DFT results

Compound & Symmetry & Theory & HSE06 VBM valley splitting [meV] & Difference between the minimum direct gap and the fundamental gap (HSE06+SOC) [eV] \\
\hline
AgHg2ITe2 & Cm, No. 8 & HSE06 with spin-orbit coupling & 0.000 & 0.00 \\
AtHO3 & P2_12_12_1, No. 19 & HSE06 with spin-orbit coupling & 99 & 0.12 \\